Simulation summary

1. Cu2HOCl in P4mm: rVV10 volume of the unit cell 68.33 Å³, number of atoms in the cell 5
2. Lu4Al2O9 in P21/c: DFT (r2SCAN) conventional cell volume (Z = 4) 774.0 Å³
3. Zr2Ir3CuSi4 in P-4m2: MACE-MPA-0 (machine-learned potential) volume of the conventional unit cell (10 atoms) 158.8 Å³
4. Mg2RhZn3 in R-3m: DFT (r2SCAN) conventional cell volume (hexagonal axes) 281.5 Å³, number of formula units Z 3
5. TiWNi2Al4 in Pmm2: PET-OMat-S (machine-learned potential) unit-cell volume 112.8 Å³, number of formula units Z 1
6. Mg3Y2Co2 in C2/m: DFT (PBEsol) volume of the conventional unit cell (14 atoms) 280.5 Å³
7. Zr5AgSb3 in P6_3/mcm: DFT (r2SCAN) unit cell volume 386.1 Å³, number of atoms in the cell 18
8. roquesite (CuInS2): DFT (PBEsol) unit cell volume (16 atoms) 332.0 Å³
9. Sc6Co2NiPt3 in I4mm: HISS (remark: doubtful) volume of the unit cell 411.1 Å³, number of atoms in the cell 24
10. MgH4As2O8 in P-1: DFT (PBE) cell volume V 371.3 Å³, number of formula units Z 2, volume per atom 12.38 Å³
11. Sr2NbSnO6 in P4/m: DFT (PBE) volume of the unit cell (Z = 1) 143.4 Å³
12. CuNbO3 in P21/c: DFT (r2SCAN) unit-cell volume (Z = 4) 221.2 Å³
13. GdCu3O3 in P2/c: DFT (r2SCAN) volume of the unit cell 194.0 Å³, number of formula units Z 2, volume per atom 13.86 Å³
14. ErSeI in Pmmn: rVV10 (remark: not the ground state) cell volume 207.6 Å³, number of formula units Z 2
15. ScGa3N4 in Pm-3m: DFT (PBE) unit cell volume (8 atoms) 82.73 Å³
16. Sr2GeMnO6 in P-3m1: SevenNet-l3i5 (machine-learned potential) (remark: not the ground state) cell volume V 132.1 Å³, number of atoms in the cell 10
17. AuBO2 in Fmmm: HSE12s unit-cell volume (Z = 8) 458.0 Å³
18. YGa2 in P6/mmm: DFT (PBEsol) unit cell volume (3 atoms) 61.06 Å³
19. Al4NAsSb2 in R3m: DFT (LDA) cell volume V (hexagonal axes) 528.1 Å³, number of atoms in the cell 24
20. Fe3B in Pnma: PET-OMat-S (machine-learned potential) cell volume (Z = 4) 156.1 Å³
21. GeSi4C5 in R3m: PBEsol+D3 cell volume V (hexagonal axes, 30 atoms) 322.0 Å³
22. KAgMnCl4 in P2_1/m: r2SCAN+U+rVV10 unit cell volume (14 atoms) 357.3 Å³, volume per atom 25.52 Å³
23. SrMgPd in Pnma: DFT (r2SCAN) unit cell volume (Z = 4) 299.5 Å³, volume per atom 24.96 Å³
24. GeSi2C2Sn in P3m1: r2SCAN-L unit cell volume 93.93 Å³, number of formula units Z 1